Calculated properties

compound & symmetry & system & functional & remark & result \\
\hline
hexagonal La2O3 & P-3m1 & Y on La's site next to Zr on La's site & r2SCAN meta-GGA & - & transition level above valence band (+1/-1) 3.98 eV \\
half-Heusler RuNbSb & F$\bar{4}$3m, cubic & V$_{\mathrm{Nb}}$ & r²SCAN with HSE06 band edges & - & transition level above valence band (+1/-2) 0.71 eV; transition level below conduction band (+1/-2) 0.31 eV; transition level above valence band (-2/-3) 0.80 eV; transition level below conduction band (-2/-3) 0.22 eV \\
amorphous HfAl2O5 & - & Cd on Hf's site, mean over sites & HSE06 hybrid DFT & this method failed its lab check; a learned potential made the glass & transition level above valence band (0/-1) 2.30 eV; transition level below conduction band (0/-1) 3.43 eV; transition level above valence band (-1/-2) 1.42 eV; transition level below conduction band (-1/-2) 4.31 eV; transition level above valence band (0/-2) 1.86 eV; transition level below conduction band (0/-2) 3.87 eV \\
β-Si3N4 & P63/m & Ge on Si's site next to Si on N's site & r2SCAN meta-GGA & Ge_Si–Si_N can rearrange into a lower defect & transition level above valence band (+3/+2) 0.40 eV \\
In$_2$BaSe$_4$ & Fddd, orthorhombic & In$_{\mathrm{Ba}}$, 8a position with (x, y, z) = (0.12, 0.12, 0.12) & DD-RSH-CAM & - & transition level above valence band (+1/0) 1.42 eV; transition level below conduction band (+1/0) 1.79 eV; transition level above valence band (0/-1) 1.65 eV; transition level below conduction band (0/-1) 1.56 eV \\
zinc-blende silicon carbide & - & Rh$_{\mathrm{Si}}$ & HSE06 hybrid DFT & further charges may be stable & transition level above valence band (+1/0) 1.70 eV; transition level below conduction band (+1/0) 0.53 eV; transition level above valence band (0/-1) 2.17 eV; transition level below conduction band (0/-1) 0.06 eV \\
TiCu$_2$Rb$_2$S$_4$ & P4$_2$/mcm, tetragonal & N$_{\mathrm{S}}$ & HSE06 hybrid DFT & - & transition level above valence band (0/-1) 0.96 eV; transition level below conduction band (0/-1) 1.68 eV \\
InScTe$_3$ & Cmc2$_1$, orthorhombic & In$_{\mathrm{i}}$ & HSE06 hybrid DFT & further charges may be stable & transition level above valence band (+2/+1) 0.23 eV; transition level below conduction band (+2/+1) 0.93 eV \\
YTbRb$_2$O$_4$ & P$\bar{3}$m1, trigonal & Mg$_{\mathrm{Tb}}$ & r²SCAN with HSE06 band edges & 4f levels left out & transition level above valence band (0/-1) 1.32 eV; transition level below conduction band (0/-1) 3.99 eV \\
SrCaNF & R3m & Sr vacancy & r²SCAN with HSE06 band edges & - & transition level above valence band (+4/+3) 0.85 eV; transition level below conduction band (+4/+3) 2.00 eV; transition level above valence band (+1/-1) 1.15 eV; transition level below conduction band (+1/-1) 1.70 eV; transition level above valence band (-1/-2) 1.18 eV; transition level below conduction band (-1/-2) 1.67 eV \\
strontium bismuth niobate & Cmc2$_1$, orthorhombic & F$_{\mathrm{O}}$, 4a position with (x, y, z) = (0, 0.3, 0.46) & r²SCAN with HSE06 band edges & further charges may be stable & transition level above valence band (+1/0) 3.40 eV \\
zirconium molybdate & C2/m, monoclinic & O$_{\mathrm{i}}$ & r²SCAN+rVV10 with HSE06 band edges & - & transition level above valence band (+1/0) 1.44 eV; transition level below conduction band (+1/0) 2.85 eV; transition level above valence band (0/-2) 2.63 eV; transition level below conduction band (0/-2) 1.66 eV \\
ZnHgS$_2$ & Pmn2$_1$, orthorhombic & S$_{\mathrm{i}}$ & HSE06 hybrid DFT & further charges may be stable & transition level above valence band (+2/0) 0.49 eV; transition level below conduction band (+2/0) 1.00 eV \\
sinnerite (Cu$_6$As$_4$S$_9$) & - & Fe$_{\mathrm{As}}$, 1a position with (x, y, z) = (0.87, 0.29, 0.37) & r²SCAN with HSE06 band edges & further charges may be stable & transition level above valence band (-1/-2) 0.82 eV; transition level below conduction band (-1/-2) 0.29 eV \\
Ga$_6$Ca$_5$O$_{14}$ & Cmc2$_1$, orthorhombic & N$_{\mathrm{O}}$, Wyckoff 8b, (x, y, z) = (0.13, 0.12, 0.38) & r²SCAN with HSE06 band edges & further charges may be stable & transition level above valence band (+3/+2) 0.84 eV; transition level below conduction band (+3/+2) 4.07 eV; transition level above valence band (+2/0) 1.65 eV; transition level below conduction band (+2/0) 3.26 eV; transition level above valence band (0/-1) 2.57 eV; transition level below conduction band (0/-1) 2.34 eV \\
ScCuSb$_2$S$_5$ & Cmc2$_1$, orthorhombic & V$_{\mathrm{S}}$, 4a position with (x, y, z) = (0, 0.15, 0.43) & DD-RSH-CAM & further charges may be stable & transition level above valence band (+2/0) 0.96 eV; transition level below conduction band (+2/0) 0.73 eV \\
stillwellite-type barium borophosphate & - & V$_{\mathrm{O}}$, Wyckoff site 3b, x = 0.96, y = 0, z = 1/6 & HSE06 hybrid DFT & further charges may be stable & transition level above valence band (+2/0) 3.65 eV; transition level below conduction band (+2/0) 3.88 eV \\
IGZO & P2/m, monoclinic & Sn$_{\mathrm{In}}$–V$_{\mathrm{Ga}}$, alloy with ordered site occupancy & HSE06 hybrid DFT & the host may rearrange around Sn_In–v_Ga(+1) & transition level above valence band (+1/-1) 1.29 eV; transition level below conduction band (+1/-1) 1.70 eV \\
In$_2$AgPSe$_2$ & I$\bar{4}$m2, tetragonal & Mg$_{\mathrm{In}}$ & r²SCAN+rVV10 with HSE06 band edges & - & transition level above valence band (0/-1) 0.06 eV; transition level below conduction band (0/-1) 0.80 eV \\
orthorhombic-I HfO2 & Pbca & Hf vacancy & r²SCAN with HSE06 band edges & - & transition level above valence band (+3/+1) 0.97 eV; transition level below conduction band (+3/+1) 5.00 eV; transition level above valence band (+1/0) 1.08 eV; transition level below conduction band (+1/0) 4.89 eV; transition level above valence band (0/-1) 1.41 eV; transition level below conduction band (0/-1) 4.56 eV \\
BaCaO2 & Pnma & La on Ba's site & HSE06 hybrid DFT & further charges may be stable & transition level above valence band (+1/0) 4.24 eV; transition level below conduction band (+1/0) 0.03 eV \\
Mg$_2$TeSe & Cm, monoclinic & Br$_{\mathrm{Se}}$, 2a position with (x, y, z) = (0.93, 0, 0.29) & r²SCAN+rVV10 with HSE06 band edges & - & transition level above valence band (+1/0) 2.95 eV; transition level below conduction band (+1/0) 0.06 eV \\
Nb$_3$Sc$_{11}$O$_{24}$ & P1, triclinic & Nb$_{\mathrm{i}}$ & DD-RSH-CAM & further charges may be stable & transition level above valence band (+2/+1) 5.19 eV; transition level below conduction band (+2/+1) 0.62 eV \\
InCuSeS & Cc, monoclinic & F$_{\mathrm{Se}}$ & HSE06 hybrid DFT & - & transition level above valence band (+1/0) 0.99 eV; transition level below conduction band (+1/0) 0.01 eV \\
SnMgSb$_2$ & I$\bar{4}$2d, tetragonal & Sb$_{\mathrm{Sn}}$ & HSE06 hybrid DFT & - & transition level above valence band (+1/0) 0.84 eV; transition level below conduction band (+1/0) 0.18 eV \\
Ba3Zr2O7 & I4/mmm & Zr vacancy & HSE06 hybrid DFT & - & transition level above valence band (0/-2) 1.48 eV; transition level below conduction band (0/-2) 3.20 eV; transition level above valence band (-2/-4) 1.66 eV; transition level below conduction band (-2/-4) 3.03 eV \\
La$_5$Li$_5$Si$_4$N$_{12}$ & P$\bar{4}$b2, tetragonal & V$_{\mathrm{N}}$, 8i position, fractional coordinates 0.03, 0.33, 0.81 & HSE06 hybrid DFT & further charges may be stable & transition level above valence band (+3/+2) 0.97 eV; transition level below conduction band (+3/+2) 2.57 eV; transition level above valence band (+2/+1) 1.27 eV; transition level below conduction band (+2/+1) 2.27 eV; transition level above valence band (+1/0) 3.04 eV; transition level below conduction band (+1/0) 0.50 eV \\
Ga$_4$Sb$_3$As & P$\bar{4}$3m, cubic & As$_{\mathrm{i}}$ & r²SCAN+rVV10 with HSE06 band edges & - & transition level above valence band (+1/0) 0.20 eV; transition level below conduction band (+1/0) 0.27 eV; transition level above valence band (0/-1) 0.21 eV; transition level below conduction band (0/-1) 0.26 eV \\
NaErO2 & C2/c & interstitial O & r²SCAN with HSE06 band edges & 4f levels left out & transition level above valence band (+1/0) 0.73 eV; transition level below conduction band (+1/0) 5.14 eV; transition level above valence band (0/-1) 3.38 eV; transition level below conduction band (0/-1) 2.49 eV; transition level above valence band (-1/-2) 3.60 eV; transition level below conduction band (-1/-2) 2.27 eV \\
C-type dysprosia & - & As$_{\mathrm{O}}$ & HSE06 hybrid DFT & further charges may be stable; 4f levels left out & transition level above valence band (+3/+1) 2.08 eV; transition level below conduction band (+3/+1) 3.40 eV; transition level above valence band (+1/-1) 3.44 eV; transition level below conduction band (+1/-1) 2.05 eV \\
monoclinic gallium(III) oxide & - & Pt$_{\mathrm{Ga}}$, 4i position, fractional coordinates 0.34, 0, 0.19 & r²SCAN with HSE06 band edges & further charges may be stable & transition level above valence band (+2/+1) 0.54 eV; transition level below conduction band (+2/+1) 3.64 eV \\
SrCu2GeSe4 & Ama2 & Sr on Cu's site & HSE06 hybrid DFT & further charges may be stable & transition level above valence band (+1/-1) 1.65 eV; transition level below conduction band (+1/-1) 0.05 eV \\